1. BiCa₄SbS (space group I4mm): r2SCAN+rVV10 (remark: has imaginary modes) lowest phonon frequency ω_min (imaginary shown as negative) -53 cm⁻¹, highest lattice vibrational frequency 441 cm⁻¹, highest zone-centre LO frequency 441 cm⁻¹
2. barium phosphide BaP₈ (space group P-1), Ge substitutional on P (Ge_P), site 2i at 0.1 0.73 0.96: r2SCAN with HSE06 band edges unpaired electron count at charge +1 0.00, unpaired electron count at charge 0 1, unpaired electron count at charge -1 0.00